Ag4Hg2Sn2SeS3Te4 (Cm) by vdW-DF-cx (remark: doubtful: it includes the strain energy of another functional's geometry) → energy of mixing from Ag2HgSnSe2Te2 and Ag2HgSnS2Te2 in the Fmm2 structure -0.650 meV/atom